First-principles data

1. tetragonal Pd3Ag2 (space group #123), +1% (001) biaxial strain: HSEsol D(E) averaged from about 0.2 eV below to about 0.2 eV above EF 0.459 states/eV per atom, strain-induced change in total energy 1.441 meV atom⁻¹, average in-plane stress (tensile positive) 1.284 GPa
2. tetragonal Y4Rh3Pd (space group #123): PBEsol+SOC D(E) averaged from about 0.2 eV below to about 0.2 eV above EF 0.537 states/eV per atom
3. tetragonal Cu6SnGe (space group #123): DFT (r2SCAN) D(E) averaged from about 0.2 eV below to about 0.2 eV above EF 0.295 states/eV per atom
4. monoclinic TaF2Cl2 (space group #13), at 4.5 GPa: DFT (r2SCAN) D(E) averaged from about 0.2 eV below to about 0.2 eV above EF 0.350 states/eV per atom
5. tetragonal Nb5Pd (space group #123): DFT (PBEsol) D(E) averaged from about 0.2 eV below to about 0.2 eV above EF 1.067 states/eV per atom
6. hexagonal Zr2InN (space group #194): HISS D(E) averaged from about 0.2 eV below to about 0.2 eV above EF 0.339 states/eV per atom
7. orthorhombic V4NiPd (space group #65), -1.5% (001) biaxial strain: DFT (PBEsol) D(E) averaged from about 0.2 eV below to about 0.2 eV above EF 0.999 states/eV per atom, strain-induced change in total energy 2.918 meV atom⁻¹, average in-plane stress (tensile positive) -2.210 GPa
8. CaAgBi (space group P-6m2): DFT (PBEsol) D(E) averaged from about 0.2 eV below to about 0.2 eV above EF 0.309 states/eV per atom
9. MoPd8 (space group I4/mmm), +0.75% biaxial strain in the (001) plane: r2SCAN-L (remark: doubtful: the average over energy may be far from the value at the Fermi level itself, and can even change the other way) D(E) averaged from about 0.2 eV below to about 0.2 eV above EF 0.872 states/eV per atom
10. monoclinic AgPbBi (space group #12): WC (remark: doubtful: the cells may differ in a second way, such as a distortion that only some of them made, so their differences needn't come from the stated change) D(E) averaged from about 0.2 eV below to about 0.2 eV above EF 0.313 states/eV per atom
11. CuAl2-type Fe2B, (101) facet, 4.8 Å thick film: DFT (PBEsol) D(E) averaged from about 0.2 eV below to about 0.2 eV above EF 0.834 states/eV per atom, spin polarization near EF -44.35 %, maximum local spin moment 2.379 Bohr magnetons
12. cubic NbRu2Ge (space group #225): hybrid DFT (HSE06) D(E) averaged from about 0.2 eV below to about 0.2 eV above EF 1.131 states/eV per atom, average vF 2.305 10⁵ m/s
13. trigonal Ca3Cu2 (space group #164): DFT-LDA D(E) averaged from about 0.2 eV below to about 0.2 eV above EF 0.859 states/eV per atom
14. Cu2Sb-type MnGeAl (space group #129): WC D(E) averaged from about 0.2 eV below to about 0.2 eV above EF 0.557 states/eV per atom
15. orthorhombic YZn3Al2 (space group #65), using the YCu3Al2 cell parameters: BEEF-vdW D(E) averaged from about 0.2 eV below to about 0.2 eV above EF 0.433 states/eV per atom
16. VAu (space group P4/mmm), -3% uniaxial strain along [001]: AM05 D(E) averaged from about 0.2 eV below to about 0.2 eV above EF 1.369 states/eV per atom, average vF 3.230 10⁵ m/s